Calculated properties

Q: What does r2SCAN give for BiInO4 in No. 13?
A: The unit-cell volume is 156.7 Å³ and the number of atoms in the cell is 12.

Q: What does rVV10 give for monoclinic copper difluoride?
A: The cell volume (6 atoms) is 71.88 Å³.

Task: estimate the LAK result for cubic aluminum monophosphide.
Answer: unit cell volume (8 atoms) 166.3 Å³

Q: What does r2SCAN+rVV10 give for Hf6CdAg5 in Cmm2?
A: The unit cell volume (Z = 2) is 463.7 Å³.

Q: What does MACE-MPA-0 (machine-learned potential) give for Hf2W2N3 in Imm2?
A: The volume of the conventional unit cell is 170.4 Å³ and the number of formula units Z is 2.

Q: What does PBEsol+D3 give for Sr4Bi2O in No. 107 (remark: doubtful)?
A: The unit-cell volume (14 atoms) is 417.6 Å³.

Q: What does HSE06+D3 give for NaCuTe in No. 129?
A: The unit-cell volume is 125.2 Å³ and the number of atoms in the cell is 6.

Task: estimate the r2SCAN result for fluorite-type PtSn2.
Answer: unit cell volume 273.6 Å³ and number of atoms in the cell 12

Task: estimate the PBEsol result for PbSi2Ge3 in C222.
Answer: unit cell volume (24 atoms) 581.1 Å³ and volume per atom 24.21 Å³

Task: estimate the r2SCAN result for niobium hemicarbide in No. 60.
Answer: cell volume (12 atoms) 168.5 Å³ and volume per atom 14.04 Å³

Q: What does optPBE-vdW give for Ge2C3 in No. 160?
A: The unit-cell volume (hexagonal axes, 30 atoms) is 334.6 Å³ and the volume per atom is 11.15 Å³.

Task: estimate the PBEsol result for SrMgZn2Si2 in No. 12.
Answer: unit cell volume (12 atoms) 234.1 Å³

Q: What does r2SCAN+SOC give for Tl4AgBr3I2 in C2/m?
A: The volume of the unit cell (Z = 2) is 728.1 Å³.

Task: estimate the PET-MAD-S 1.6 (machine-learned potential) result for HfZrN2 in P-6m2.
Answer: unit cell volume 47.08 Å³ and number of atoms in the cell 4

Q: What does PET-OMAD-S (machine-learned potential) give for Ga2GeO5 in No. 58?
A: The cell volume V (Z = 4) is 396.5 Å³ and the volume per atom is 12.39 Å³.

Task: estimate the r2SCAN result for LuOsSi3 in No. 107.
Answer: conventional cell volume (Z = 2) 167.7 Å³

Q: What does r2SCAN give for Er2CoSi2 in No. 12?
A: The unit cell volume (Z = 4) is 364.2 Å³.

Q: What does r2SCAN give for UCo2Ni2In in No. 115?
A: The unit cell volume (12 atoms) is 165.2 Å³.

Task: estimate the PET-OMATPES (a learned potential that was trained on r2SCAN), at its own relaxed structure and not DFT's result for orthorhombic chromium monoboride.
Answer: volume of the conventional unit cell (Z = 4) 65.68 Å³ and volume per atom 8.210 Å³

Task: estimate the r2SCAN result for Hf2Zr2TaNb3Sn4 in No. 5.
Answer: conventional cell volume 505.3 Å³, number of formula units Z 2 and volume per atom 21.05 Å³

Q: What does PBEsol give for TiAlO3 in No. 148?
A: The conventional cell volume (hexagonal axes, 30 atoms) is 286.6 Å³.

Task: estimate the SevenNet-0 (machine-learned potential) result for MgZn4Se5 in No. 166.
Answer: volume of the unit cell (hexagonal axes) 590.0 Å³, number of formula units Z 3 and volume per atom 19.67 Å³

Task: estimate the r2SCAN result for AuRuO2 in Cmc21.
Answer: unit cell volume (Z = 40) 1989 Å³ and volume per atom 12.43 Å³

Q: What does PBEsol give for rutile ruthenia?
A: The unit cell volume is 61.46 Å³, the number of atoms in the cell is 6 and the volume per atom is 10.24 Å³.

Task: estimate the GFN1-xTB (tight binding) result for aluminium arsenide.
Answer: unit cell volume 173.4 Å³ and number of atoms in the cell 8

Task: estimate the vdW-DF-C09 result for half-Heusler TiPdGe.
Answer: unit-cell volume 205.4 Å³ and number of atoms in the cell 12

Task: estimate the HSE06+D3 result for Al4Se3SCl4 in P3m1.
Answer: cell volume V (Z = 1) 311.8 Å³

Q: What does r2SCAN+rVV10 give for C24H32Cl12N6O2Pd3 in No. 2?
A: The cell volume V is 891.1 Å³ and the number of atoms in the cell is 79.

Q: What does optB88-vdW give for Ti3Pt2Ga in No. 123?
A: The unit cell volume is 93.81 Å³ and the number of formula units Z is 1.

Q: What does PW91 give for yttrium palladium borocarbide in No. 139?
A: The conventional cell volume is 154.5 Å³, the number of atoms in the cell is 12 and the volume per atom is 12.87 Å³.

Q: What does SCAN+rVV10 give for Ir3InAl2 in No. 123?
A: The unit cell volume is 84.64 Å³, the number of atoms in the cell is 6 and the volume per atom is 14.11 Å³.

Q: What does r2SCAN+rVV10 give for CuAg8 in I4/mmm?
A: The unit-cell volume (18 atoms) is 294.3 Å³.